Within r²SCAN, tetragonal Al8Cu4Hf in #139 is found to have a states at the Fermi level per eV per atom of its element (Hf 5d) of 0.88, a states at the Fermi level per eV per atom of its element (Cu 3d) of 0.061 and a states at the Fermi level per eV per atom of its element (Al 3p) of 0.17.
tetragonal Au12Ba in #139 was studied in r²SCAN, where its states at the Fermi level per eV per atom of its element (Ba 5d) equals 0.30 and its states at the Fermi level per eV per atom of its element (Au 5d) equals 0.063.
Within r²SCAN, orthorhombic FeZr2 in #62 is found to have a states at the Fermi level per eV per atom of its element (Zr 4d) of 0.69 and a states at the Fermi level per eV per atom of its element (Fe 3d) of 0.72.
Within r²SCAN, Na2ScPaSe4 in P2/m is found to have a states at the Fermi level per eV per atom of its element (Sc 3d) of 0.89, a states at the Fermi level per eV per atom of its element (Pa 6d) of 0.37, a states at the Fermi level per eV per atom of its element (Pa 5f) of 1.37 and a states at the Fermi level per eV per atom of its element (Se 4p) of 0.042.
Within r²SCAN, NiIr5Ga4 in P4/mmm is found to have a states at the Fermi level per eV per atom of its element (Ni 3d) of 1.02, a states at the Fermi level per eV per atom of its element (Ir 5d) of 0.35, a states at the Fermi level per eV per atom of its element (Ga 4s) of 0.029 and a states at the Fermi level per eV per atom of its element (Ga 4p) of 0.053.
tetragonal Co4Rh3 in #139 was studied in r²SCAN, where its states at the Fermi level per eV per atom of its element (Co 3d) equals 0.79 and its states at the Fermi level per eV per atom of its element (Rh 4d) equals 0.90.
orthorhombic Au2Pd2Sn in #74 was studied in r²SCAN, where its states at the Fermi level per eV per atom of its element (Pd 4d) equals 0.33, its states at the Fermi level per eV per atom of its element (Au 5d) equals 0.11, its states at the Fermi level per eV per atom of its element (Sn 5s) equals 0.12 and its states at the Fermi level per eV per atom of its element (Sn 5p) equals 0.59.
Within r²SCAN, tetragonal CoLaSn3 in #107 is found to have a states at the Fermi level per eV per atom of its element (La 5d) of 0.30, a states at the Fermi level per eV per atom of its element (La 4f) of 0.13, a states at the Fermi level per eV per atom of its element (Co 3d) of 0.65, a states at the Fermi level per eV per atom of its element (Sn 5s) of 0.052 and a states at the Fermi level per eV per atom of its element (Sn 5p) of 0.23.
Within r²SCAN, triclinic AuO6Tl3 in #2 is found to have a states at the Fermi level per eV per atom of its element (Tl 6s) of 0.001, a states at the Fermi level per eV per atom of its element (Tl 6p) of 0.001, a states at the Fermi level per eV per atom of its element (Au 5d) of 0.028 and a states at the Fermi level per eV per atom of its element (O 2p) of 0.025.
Within r²SCAN, CaRhGa in Pnma is found to have a states at the Fermi level per eV per atom of its element (Ca 3d) of 0.25, a states at the Fermi level per eV per atom of its element (Rh 4d) of 0.36, a states at the Fermi level per eV per atom of its element (Ga 4s) of 0.049 and a states at the Fermi level per eV per atom of its element (Ga 4p) of 0.45.
Within r²SCAN, hexagonal AlC2Hf4Sb in #187 is found to have a states at the Fermi level per eV per atom of its element (Hf 5d) of 0.36, a states at the Fermi level per eV per atom of its element (Al 3p) of 0.11, a states at the Fermi level per eV per atom of its element (C 2p) of 0.050, a states at the Fermi level per eV per atom of its element (Sb 5s) of 0.017 and a states at the Fermi level per eV per atom of its element (Sb 5p) of 0.48.
tetragonal Au3Ba2Ge4Mg in #115 was studied in r²SCAN, where its states at the Fermi level per eV per atom of its element (Ba 5d) equals 0.33, its states at the Fermi level per eV per atom of its element (Au 5d) equals 0.13, its states at the Fermi level per eV per atom of its element (Ge 4s) equals 0.048 and its states at the Fermi level per eV per atom of its element (Ge 4p) equals 0.54.
Cu2Sn3 in P63/mmc was studied in r²SCAN, where its states at the Fermi level per eV per atom of its element (Cu 3d) equals 0.12, its states at the Fermi level per eV per atom of its element (Sn 5s) equals 0.11 and its states at the Fermi level per eV per atom of its element (Sn 5p) equals 0.40.
Within r²SCAN, hexagonal ytterbium in #194 is found to have a states at the Fermi level per eV per atom of its element (Yb 5d) of 0.73 and a states at the Fermi level per eV per atom of its element (Yb 4f) of 0.34.
Within r²SCAN, CaLaPd5As2 in P4/mmm is found to have a states at the Fermi level per eV per atom of its element (Ca 3d) of 0.094, a states at the Fermi level per eV per atom of its element (La 5d) of 0.27, a states at the Fermi level per eV per atom of its element (La 4f) of 0.039, a states at the Fermi level per eV per atom of its element (Pd 4d) of 0.16, a states at the Fermi level per eV per atom of its element (As 4s) of 0.034 and a states at the Fermi level per eV per atom of its element (As 4p) of 0.22.
monoclinic Al8Au3Ca3 in #12 was studied in r²SCAN, where its states at the Fermi level per eV per atom of its element (Ca 3d) equals 0.30, its states at the Fermi level per eV per atom of its element (Au 5d) equals 0.067 and its states at the Fermi level per eV per atom of its element (Al 3p) equals 0.25.
Within r²SCAN, Zr2RhAu3 in P4mm is found to have a states at the Fermi level per eV per atom of its element (Zr 4d) of 0.75, a states at the Fermi level per eV per atom of its element (Rh 4d) of 0.64 and a states at the Fermi level per eV per atom of its element (Au 5d) of 0.053.
tetragonal Au4Yb in #87 was studied in r²SCAN, where its states at the Fermi level per eV per atom of its element (Yb 5d) equals 0.47, its states at the Fermi level per eV per atom of its element (Yb 4f) equals 3.38 and its states at the Fermi level per eV per atom of its element (Au 5d) equals 0.056.
Within r²SCAN, TaPd2Cu in Pmmn is found to have a states at the Fermi level per eV per atom of its element (Ta 5d) of 0.97, a states at the Fermi level per eV per atom of its element (Pd 4d) of 0.20 and a states at the Fermi level per eV per atom of its element (Cu 3d) of 0.11.
Within r²SCAN, cubic Mg2PdSc in #216 is found to have a states at the Fermi level per eV per atom of its element (Sc 3d) of 1.77 and a states at the Fermi level per eV per atom of its element (Pd 4d) of 0.16.
Within r²SCAN, Ba9Sn3N2 in P-3m1 is found to have a states at the Fermi level per eV per atom of its element (Ba 5d) of 0.13, a states at the Fermi level per eV per atom of its element (Sn 5s) of 0.002, a states at the Fermi level per eV per atom of its element (Sn 5p) of 0.091 and a states at the Fermi level per eV per atom of its element (N 2p) of 0.098.
Within r²SCAN, CuAu7Al2 in I4/mmm is found to have a states at the Fermi level per eV per atom of its element (Cu 3d) of 0.11, a states at the Fermi level per eV per atom of its element (Au 5d) of 0.090 and a states at the Fermi level per eV per atom of its element (Al 3p) of 0.46.
tetragonal NbPd2Rh in #123 was studied in r²SCAN, where its states at the Fermi level per eV per atom of its element (Nb 4d) equals 0.67, its states at the Fermi level per eV per atom of its element (Rh 4d) equals 0.14 and its states at the Fermi level per eV per atom of its element (Pd 4d) equals 0.11.
Within r²SCAN, tetragonal Cu3Pt4Zn in #139 is found to have a states at the Fermi level per eV per atom of its element (Pt 5d) of 0.40, a states at the Fermi level per eV per atom of its element (Cu 3d) of 0.21 and a states at the Fermi level per eV per atom of its element (Zn 3d) of 0.008.